DFT results

Crystal & Symmetry & System & Method & Result \\
\hline
Mn2FePt & I-4m2 & - & r2SCAN with spin–orbit coupling & total spin magnetisation (μ₀M_spin) 0.59 T \\
Sc2O3(110) with a SiO2(100) [P41212] overlayer & - & - & r2SCAN+rVV10 with HSE06 band edges & Ev(SiO2) - Ev(Sc2O3) -0.887 eV; Ec(SiO2) - Ec(Sc2O3) 0.983 eV \\
tetragonal ordered ZnSn0.5Si0.5N2 & #82 & - & r²SCAN & compression modulus 180 GPa \\
orthorhombic PdPbS & #29 & - & PBEsol & E_f -0.4 eV per atom \\
orthorhombic BiSF & #62 & p-type transport & HSE06 with spin–orbit coupling & thermoelectric power (TEP) at 900 K with doping of 1e+18 per cubic centimetre 811 μV K⁻¹; thermoelectric power (TEP) at 900 K with doping of 1e+19 per cubic centimetre 613 μV K⁻¹; thermoelectric power (TEP) at 900 K with doping of 1e+20 per cubic centimetre 415 μV K⁻¹; thermoelectric power (TEP) at 900 K with doping of 1e+21 per cubic centimetre 218 μV K⁻¹ \\
hexagonal MnCoGe & #189 & - & r²SCAN & electron occupation of the 3d subshell per manganese atom 5.7; barycentre of the filled part of the Mn 3d band referenced to the Fermi energy -3.30 eV; electron occupation of the 3d subshell per cobalt atom 7.9; barycentre of the filled part of the Co 3d band referenced to the Fermi energy -2.69 eV; electron occupation of the 4s subshell per germanium atom 1.5; barycentre of the filled part of the Ge 4s band referenced to the Fermi energy -10.17 eV \\
orthorhombic FePtMn2Co2Ni2 & #38 & superlattice with a 1 + 1 repeat & PBEsol+DMFT & highest long-lived on-site d-electron moment in the paramagnetic (PM) phase 3.005 μB; instantaneous d-shell moment (maximum over sites) 3.326 μB \\
monoclinic Ba3CeTh2P6 & #12 & - & r2SCAN+rVV10 & energy above the convex hull 13 meV/atom; E_coh 5.29 eV per atom; crystal density 5.66 g/cm³; formation energy E_f calculated with spin–orbit coupling (SOC) -1.542 eV per atom \\
rhombohedral BaPdZnIn & #160 & - & r²SCAN & interband part of Im ε(ω) at a photon energy of 0.5 eV 61; interband part of Im ε(ω) at a photon energy of 0.75 eV 39; interband part of Im ε(ω) at a photon energy of 1 eV 23; interband part of Im ε(ω) at a photon energy of 1.25 eV 21; interband part of Im ε(ω) at a photon energy of 1.5 eV 18; interband part of Im ε(ω) at a photon energy of 2 eV 9.2 \\
rhombohedral Ti3V3Pd2 & #155 & - & r²SCAN & electric field gradient (EFG) Vzz at titanium nuclei 3.74 ×10²¹ V/m²; Ti quadrupolar asymmetry parameter ηQ 0.16; Ti quadrupolar coupling constant CQ (absolute value) 22.4 MHz; highest ν_NQR(Ti) 4.78 MHz; electric field gradient (EFG) Vzz at vanadium nuclei 4.36 ×10²¹ V/m²; V quadrupolar asymmetry parameter ηQ 0.10 \\
tetragonal Y4Mg3Cu & #123 & - & r²SCAN & total magnetic moment per atom 0.0 μB per atom \\
monoclinic CaScAlSiO6 & #14 & - & r2SCAN+U, at the ground state's structure & estimated energy separation from the Ce³⁺ 5d state to the conduction band minimum 0.96 eV \\